{"formula": "MnLiAs", "sg": "P4/nmm", "xc": "harmonic phonons in HSE06 (with PBEsol+U's Born charges)", "lowest optical phonon at Γ (negative if imaginary) by HSE06 [cm⁻¹]": 114, "highest phonon at Γ without the LO shift by HSE06 [cm⁻¹]": 329, "lowest phonon among the waves that double the cell (negative if imaginary) by HSE06 [cm⁻¹]": 37, "most imaginary phonon (negative, or 0 if there is none) by HSE06 [cm⁻¹]": 0, "top of the phonon spectrum by HSE06 [cm⁻¹]": 380, "mean phonon frequency by HSE06 [cm⁻¹]": 179}